A random alloy of ZnGe0.75Si0.25As2 in I-42d was studied in r²SCAN, where its mean first-shell distance R for Ge–As pairs equals 2.44 Å and its mean first-shell distance R for Si–As pairs equals 2.37 Å.

Within r²SCAN, a randomly substituted solid solution of Sr0.3Ba2.7V2O8 in R-3m, #166 is found to have a mean first-shell distance R for Sr–O pairs of 2.77 Å and a mean first-shell distance R for Ba–O pairs of 2.85 Å.

A randomly substituted solid solution of Ti0.75Mn0.25B2 in P6/mmm, #191 was studied in r²SCAN, where its mean first-shell distance R for Ti–B pairs equals 2.37 Å and its mean first-shell distance R for Mn–B pairs equals 2.36 Å.